First-principles data

| Compound | Space group | Method | Result |
|---|---|---|---|
| AlCrMoO6 | P42nm | r2SCAN+U | isochoric heat capacity (50 K) 9.0 J/(mol K); isochoric heat capacity (100 K) 42.3 J/(mol K); isochoric heat capacity (200 K) 113.4 J/(mol K); isochoric heat capacity (298 K) 156.6 J/(mol K); isochoric heat capacity (600 K) 203.4 J/(mol K); isochoric heat capacity (1000 K) 216.0 J/(mol K) |
| orthorhombic CoSc3 | Cmcm, #63 | r²SCAN | energy above hull 27 meV/atom; cohesive energy 4.32 eV/atom; states at Fermi level 0.75 per eV per atom; unenhanced Sommerfeld coefficient 7.08 mJ/(mol K²); density 3.91 g/cm³ |
| YOF | Pnma | r²SCAN | vibrational entropy (50 K) 3.3 J/(mol K); vibrational entropy (100 K) 14.7 J/(mol K); vibrational entropy (200 K) 42.0 J/(mol K); vibrational entropy (298 K) 64.8 J/(mol K); vibrational entropy (600 K) 111.6 J/(mol K); vibrational entropy (1000 K) 148.8 J/(mol K) |
| tetragonal In4ZnY5 | P4/mmm, #123 | r²SCAN | energy above hull 24 meV/atom; cohesive energy 3.74 eV/atom; states at Fermi level 0.41 per eV per atom; unenhanced Sommerfeld coefficient 9.7 mJ/(mol K²); density 6.27 g/cm³ |